| crystal | space group | case | theory | remark | result |
|---|---|---|---|---|---|
| SrVAsO$_{6}$ | P$\bar{3}$1c | p-type transport | r²SCAN+SOC | The holes are so heavy that they may hop rather than move in bands, which the calculation assumes | maximum power factor divided by relaxation time at 300 K 18 ×10¹⁰ W/(m K² s); maximum power factor divided by relaxation time at 600 K 22 ×10¹⁰ W/(m K² s); maximum power factor divided by relaxation time at 900 K 23 ×10¹⁰ W/(m K² s) |
| Li2BaY2ZrTe5 | P3m1 | - | r²SCAN | - | volumetric mass density 5.49 g/cm3; cohesive energy 4.13 eV/atom; Fermi-level density of states 0.283 per eV per atom |
| barium copper molybdenum oxide Ba$_{2}$CuMoO$_{6}$ | C2/m | - | r²SCAN | - | elastic tensor component C$_{46}$ -5.1 GPa |
| Rb$_{2}$GeCl$_{5}$Br | I4mm | - | PBEsol | - | formation energy from the elements -1.43 eV/atom |
| AgCrRh$_{2}$ intermetallic | P4/mmm | same cell size and shape as MgCrRh$_{2}$ | PBEsol | - | magnetic moment 0.38 μB/atom |
| monolayer MoS2 on TiC(100) | - | - | r²SCAN+rVV10 | - | rigid work of separation 0.450 J m-2; interface distance d 3.115 angstrom; work function Φ of the contact 4.659 eV; vacuum level shift on adding the 2D layer 0.080 eV |
| silver cadmium tin bromide Ag$_{2}$CdSnBr$_{6}$ | R3 | - | r²SCAN+rVV10 shifted to the HSE06 gap | - | real part of the refractive index at 589 nm with the electric field perpendicular to c 2.34; refractive index along the c axis at 589 nm 2.33 |
| NaEuCl4 | P2/c | - | r²SCAN+rVV10 | - | distance to the convex hull 77 meV per atom; cohesive energy 3.72 eV/atom; volumetric mass density 3.23 g/cm3 |